HfSi$_{4}$TiZr$_{4}$ (P4/m) by r²SCAN → modulus of rigidity (G) 100 GPa, Young's modulus E 243 GPa, Poisson ratio 0.21, theoretical density 6.44 g/cc, bulk modulus 140 GPa, universal anisotropy index A^U 0.25
CaCuPuSe$_{3}$ (Cmcm) by r²SCAN → 3d orbital population per Cu atom (occupied states) 9.7, copper 3d band centre (filled states only, valence band top at zero) -2.56 eV, 6d orbital population per Pu atom (occupied states) 2.2, 5f orbital population per Pu atom (occupied states) 5.4, plutonium 5f band centre (filled states only, valence band top at zero) -0.96 eV, 4p orbital population per Se atom (occupied states) 4.8
Pd3TlH (Pm-3m), holes by HSE06+SOC → (S²σ/τ)_max at room temperature 1.4 ×10¹⁰ W/(m K² s), (S²σ/τ)_max at T = 600 K 5.4 ×10¹⁰ W/(m K² s), (S²σ/τ)_max at T = 900 K 12 ×10¹⁰ W/(m K² s)
MgZnSe2 (Pmn21) by r2SCAN+rVV10 → energy above the convex hull 25 meV atom⁻¹, cohesive energy (E$_{coh}$) 3.35 eV/atom, theoretical density 4.25 g/cc
Ca2CoZrO6 (P21/c) by r2SCAN+U → bulk modulus K 179 GPa
CNbSe$_{2}$Ta (C2/m) by rVV10 → density of states within about 0.2 eV of the Fermi energy 0.198 states/eV per atom
AsPSnZn (I2$_{1}$2$_{1}$2$_{1}$) by r2SCAN+rVV10 → conduction-band effective mass 0.07 m0
Cr2SiO4 (Fddd) by HSEsol → calculated energy gap 3.86 eV